Calculated properties

[r²SCAN+U shifted to the HSE06 gap] AlCrV2O6 [R3]: long-wavelength refractive index = 2.17, clamped-ion dielectric permittivity ε(∞) = 4.72, 589 nm refractive index = 2.28, long-wavelength birefringence = 0.028, optical anisotropy Δn (589 nm) = 0.038, photon energy at which the direct absorption coefficient reaches 1 μm⁻¹ = 2.65 eV
[r2SCAN meta-GGA] PrPd2Al [Pnma]: lightness in the CIE L*a*b* color space = 79, a* = 0.00, color parameter b* = 3, C*ab = 3
[r2SCAN meta-GGA] Al₃C [P2₁/m]: net magnetic moment μ = 0.00 μB/atom
[r2SCAN meta-GGA] ZrSi/InGaAs₂ (110): interfacial energy σ = 0.74 J/m²
[r²SCAN+U] CoMn(PO₄)₂ [P2₁/m]: Co root mean square displacement (1D RMSD) at 0 K = 0.039 Å, Mn root mean square displacement (1D RMSD) at 0 K = 0.040 Å, P root mean square displacement (1D RMSD) at 0 K = 0.040 Å, O root mean square displacement (1D RMSD) at 0 K = 0.056 Å
[r2SCAN meta-GGA] NdRh₂P₂ [P4/nmm]: superconducting Tc at mu* = 0.10 in the absence of 4f moments = 3.6 K, superconducting Tc at mu* = 0.16 in the absence of 4f moments = 1.3 K
[r2SCAN meta-GGA] Mg6HgCd2 [P-62m]: main component Vzz of the EFG tensor at Cd = 8.00 ×10²¹ V/m², asymmetry parameter of the electric field gradient at Cd = 0.00
[r2SCAN meta-GGA] Y₄Al₆O₁₅ [C2/c]: net magnetic moment μ = 0.00 μB/atom
[HSE06 + spin-orbit coupling] rock-salt ScP [Fm-3m]: thermopower S (undoped, T = 300 K) = -5 μV K⁻¹, thermopower S (undoped, T = 600 K) = -9 μV K⁻¹, thermopower S (undoped, T = 900 K) = -13 μV K⁻¹
[HSE06 hybrid DFT] LiYNiGe [F-43m]: calculated electronic band gap = 0.76 eV
[r2SCAN meta-GGA] Fe₄NiPt₃ [C2/m]: elastic tensor component C44 = 134 GPa, elastic tensor component C55 = 77.2 GPa, elastic tensor component C66 = 106 GPa, elastic tensor component C15 = -7.4 GPa, elastic tensor component C25 = -6.8 GPa, elastic tensor component C35 = 26.7 GPa
[r²SCAN+rVV10] Tl₂LaCeS₄ [P2/m]: heat of formation = -1.71 eV per atom
[r2SCAN meta-GGA] NiCu₈ [P-3m1] (remark: the magnetic order is undecided): highest magnetic moment on any atom = 0.42 μB, net magnetization = 0.00 T, Fermi-level spin polarization magnitude = 0.00 %, energetic preference for ferromagnetism over the lowest-lying alternative ordering = -2 meV per magnetic atom
[r2SCAN meta-GGA] LuBiO2 [R-3m], at 300 K (remark: metallic, and in good metals electrons carry most of the heat; the lattice part leaves out scattering by electrons, so may be too high): κL ∥ a (within one 100 nm grain) = 5.9 W m⁻¹ K⁻¹, intragranular κ_lat along the b axis (grain size 100 nm) = 5.9 W m⁻¹ K⁻¹, κL ∥ c (within one 100 nm grain) = 5.1 W m⁻¹ K⁻¹
[r2SCAN meta-GGA] La₂Rh [Pnma]: abs. cross section per particle volume (small sphere in water, 400–700 nm) = 15 μm²/μm³, abs. cross section per particle volume (small sphere in water, 700–1350 nm) = 6.0 μm²/μm³
[r²SCAN with HSE06 band edges] largely disordered IrPb on amorphous HfO2 with 4.5 O/nm² between them (remark: a learned potential made the glass; doubtful): p-SBH = 2.924 eV
[r2SCAN meta-GGA] PdPt₃Ge₄ [Pm]: spectral reflectance R(λ) at 450 nm = 52 %, spectral reflectance R(λ) at 550 nm = 53 %, spectral reflectance R(λ) at 633 nm = 50 %, spectral reflectance R(λ) at 650 nm = 50 %
[r2SCAN meta-GGA] YZnPO [R-3m]: heat of formation = -2.10 eV per atom
[r2SCAN meta-GGA] LaAgGa3 [I-4m2]: lightness in the CIE L*a*b* color space = 80, a* = -1, color parameter b* = -1, C*ab = 2
[HSE06 + spin-orbit coupling] YInO₃ [Pnma], n-type carriers: Seebeck coefficient S at T = 300 K and doping concentration 1e+18 cm⁻³ = -368 μV K⁻¹, Seebeck coefficient S at T = 300 K and doping concentration 1e+19 cm⁻³ = -181 μV K⁻¹, Seebeck coefficient S at T = 300 K and doping concentration 1e+20 cm⁻³ = -53 μV K⁻¹
[r2SCAN meta-GGA] Mg₃Ni₆Si₂ [Im-3m]: density of electronic states at εF = 0.46 per eV per atom
[r2SCAN meta-GGA] Ni₅Sn [Cmmm]: net magnetic moment μ = 0.34 μB/atom
[r²SCAN+rVV10] Mg₂Ga₂S₅ [P-3m1]: V/N = 19.9 Å^3/atom
[r²SCAN with HSE06 band edges] AgCoO2 [P63/mmc], Ni on Co's site, in the growth that favours it most: formation energy E_f of the defect with charge +1 for a Fermi level at the top of the valence band = -1.02 eV, formation energy E_f of the defect with charge 0 for a Fermi level at the top of the valence band = 0.25 eV, formation energy E_f of the defect with charge -1 for a Fermi level at the top of the valence band = 2.02 eV
[r2SCAN meta-GGA] CaPdSeO₆ [P312] (remark: signs depend on the cell's orientation): NLO coefficient d22 = 18.4 pm/V
[r2SCAN meta-GGA] Nb5Pt [Cmmm]: average Nb Bader charge = 0.37 e, average Pt Bader charge = -1.85 e
[r²SCAN+rVV10 with HSE06 band edges] P42/mnm SnO2(100) on P-3m1 HfSe2(0001): VBO (SnO₂ relative to HfSe₂) = -2.70 eV, CBO (SnO₂ relative to HfSe₂) = -0.85 eV
[revTPSS] HgAl₂Te₄ [P-42m] (remark: doubtful: it includes the strain energy of another functional's geometry): heat of formation = -0.33 eV per atom
[DFT (PBEsol)] Mg2BeP2 [P3m1] (remark: doubtful: this method may have relaxed the cell to another structure than the given one): electron band mass = 0.43 m0
[r2SCAN meta-GGA] MoRh₂Pt₄ [C2/m]: heat of formation = -0.21 eV per atom
[HSE06+D3(BJ)] C4H10Br2CuN10 [P-1], at 4 GPa: calculated electronic band gap = 2.99 eV
[r2SCAN meta-GGA] Sc₂TaCo₃ [Cmmm]: Sc 3d projected DOS at the Fermi level (states/eV per Sc atom) = 0.24, Ta 5d projected DOS at the Fermi level (states/eV per Ta atom) = 0.48, Co 3d projected DOS at the Fermi level (states/eV per Co atom) = 0.14